Computed values

When HfTiMoPd (P4mm) is calculated with optB88-vdW, the unit cell volume is 68.13 Å³, the number of atoms in the cell is 4 and the volume per atom is 17.03 Å³.
We ran hybrid DFT (HSE06) on MgYZn2Ga (No. 119) and found that its cell volume V is 196.0 Å³, its number of formula units Z is 2 and its volume per atom is 19.60 Å³.
We ran DFT (r2SCAN) on BaAlO(BO3) (No. 15) and found that its unit-cell volume (Z = 8) is 850.6 Å³.
When Ru2ZnP (No. 123) is calculated with DFT (r2SCAN), the unit-cell volume (Z = 1) is 51.12 Å³.
We ran DFT (PBEsol) on CSiO4 (No. 216) and found that its conventional cell volume (Z = 4) is 321.3 Å³.
When YAP (YAlO3) is calculated with DFT (PBEsol), the unit cell volume (Z = 4) is 203.0 Å³.
We ran DFT (r2SCAN) on La2Ni2Ir (No. 64) and found that its conventional cell volume (Z = 4) is 395.4 Å³.
When MnCN2 (No. 166) is calculated with DFT (r2SCAN), the cell volume V (hexagonal axes, 12 atoms) is 136.6 Å³ and the volume per atom is 11.39 Å³.
We ran DFT (PBE) on Au6SnSb (No. 25) and found that its volume of the conventional unit cell is 162.2 Å³, its number of atoms in the cell is 8 and its volume per atom is 20.27 Å³.
When WO3 (P41212) is calculated with r2SCAN+U, the cell volume is 541.4 Å³, the number of atoms in the cell is 32 and the volume per atom is 16.92 Å³.
We ran hybrid DFT (HSE06) on tetragonal In2S3 and found that its unit cell volume is 1921 Å³ and its number of formula units Z is 16.
We ran r2SCAN+rVV10 on Sn2Si3 (No. 166) and found that its unit-cell volume (hexagonal axes) is 765.1 Å³, its number of formula units Z is 6 and its volume per atom is 25.50 Å³.